crystal & space group & method & result \\
\hline
NaAlP$_{2}$S$_{6}$ & Fdd2 & DFT (r2SCAN) & powder d$_{eff}$ 2.14 pm/V; d$_{max}$ for E(2ω) ∥ E(ω) 3.89 pm/V; Miller δ 0.063 pm/V \\
SeS & C2 & DFT (r2SCAN) & powder d$_{eff}$ 21.9 pm/V; d$_{max}$ for E(2ω) ∥ E(ω) 30.9 pm/V; Miller δ 0.122 pm/V \\
Ca2LaTaO6 & Pc & DFT (r2SCAN) & powder d$_{eff}$ 1.80 pm/V; d$_{max}$ for E(2ω) ∥ E(ω) 2.76 pm/V; Miller δ 0.060 pm/V \\
Bi$_{3}$SbS$_{6}$ & Cmc2$_{1}$ & DFT (r2SCAN) & powder d$_{eff}$ 41.4 pm/V; d$_{max}$ for E(2ω) ∥ E(ω) 63.9 pm/V; Miller δ 0.032 pm/V \\
MgHfIrAl & F-43m & DFT (r2SCAN) & powder d$_{eff}$ 14.3 pm/V; d$_{max}$ for E(2ω) ∥ E(ω) 19.6 pm/V; RI 4.051; Miller δ 0.004 pm/V \\
TlH$_{2}$PO$_{3}$ & Pna2$_{1}$ & DFT (r2SCAN) & powder d$_{eff}$ 0.93 pm/V; d$_{max}$ for E(2ω) ∥ E(ω) 1.31 pm/V; Miller δ 0.117 pm/V \\
Zn$_{3}$ScGaO$_{6}$ & R3m & DFT (r2SCAN) & powder d$_{eff}$ 1.84 pm/V; d$_{max}$ for E(2ω) ∥ E(ω) 2.21 pm/V; Miller δ 0.065 pm/V \\
V$_{2}$MoO$_{8}$ & Cmm2 & DFT (r2SCAN) & powder d$_{eff}$ 21.4 pm/V; d$_{max}$ for E(2ω) ∥ E(ω) 25.6 pm/V; Miller δ 0.187 pm/V \\
ZnIn$_{2}$TiO$_{6}$ & R3 & DFT (r2SCAN) & powder d$_{eff}$ 5.07 pm/V; d$_{max}$ for E(2ω) ∥ E(ω) 7.28 pm/V; Miller δ 0.090 pm/V \\
CaLa$_{2}$HfO$_{6}$ & R3 & DFT (r2SCAN) & powder d$_{eff}$ 1.33 pm/V; d$_{max}$ for E(2ω) ∥ E(ω) 1.98 pm/V; Miller δ 0.042 pm/V \\
ZnAlON & Pca2$_{1}$ & DFT (r2SCAN) & powder d$_{eff}$ 0.78 pm/V; d$_{max}$ for E(2ω) ∥ E(ω) 1.24 pm/V; Miller δ 0.023 pm/V \\
BiTaO$_{4}$ & Pnc2 & DFT (r2SCAN) & powder d$_{eff}$ 3.33 pm/V; d$_{max}$ for E(2ω) ∥ E(ω) 5.44 pm/V; Miller δ 0.037 pm/V \\
CaInAlF$_{6}$ & P312 & DFT (r2SCAN) & powder d$_{eff}$ 0.55 pm/V; d$_{max}$ for E(2ω) ∥ E(ω) 0.80 pm/V; Miller δ 0.246 pm/V \\
Mg$_{3}$WN$_{4}$ & Pmn2$_{1}$ & DFT (r2SCAN) & powder d$_{eff}$ 3.23 pm/V; d$_{max}$ for E(2ω) ∥ E(ω) 3.85 pm/V; Miller δ 0.071 pm/V \\
Mg3CrN4 & Pmn21 & DFT (r2SCAN) & powder d$_{eff}$ 6.38 pm/V; d$_{max}$ for E(2ω) ∥ E(ω) 12.8 pm/V; Miller δ 0.073 pm/V \\
ordered CdSe$_{0.5}$S$_{0.5}$ & P3m1 & DFT (r2SCAN) & powder d$_{eff}$ 10.4 pm/V; d$_{max}$ for E(2ω) ∥ E(ω) 21.9 pm/V; Miller δ 0.089 pm/V \\